We ran r2SCAN meta-GGA on Li2O17Sr8 (I4/mmm, No. 139) and found that its net spin moment is 0.0 μB/atom.
When AgCNO (Cmcm, No. 63) is calculated with rev-vdW-DF2, the net spin moment is 0.0 μB/atom.
When Fe4ScSi2 (Pnnm, No. 58) is calculated with r2SCAN meta-GGA, the net spin moment is 0.0 μB/atom.
When Mn2O8Sn3 (C2/m, No. 12) is calculated with r²SCAN+U, the net spin moment is 0.0 μB/atom.
When Cl6HgMnPb (P-31c, No. 163) is calculated with r²SCAN+U+rVV10, the net spin moment is 0.0 μB/atom.
We ran vdW-DF-cx on α-IrNa2O3 and found that its net spin moment is 0.2 μB/atom.
We ran HSE06 hybrid DFT on Co4GeMn2Si (P4/mmm, No. 123) and found that its net spin moment is 1.3 μB/atom.
We ran PBEsol+SOC on Cu2MnSe4Si (I-42m, No. 121) ((001) plane strained biaxially by +1.6%) and found that its net spin moment is 0.6 μB/atom.